Computed values

linear response in r2SCAN predicts that La<sub>2</sub>Te [I4/mmm] has an electron-phonon coupling constant λ (r2SCAN) of 0.69.

linear response in r2SCAN predicts that CaNiBN [P4/nmm] has an electron-phonon coupling constant λ (r2SCAN) of 0.37.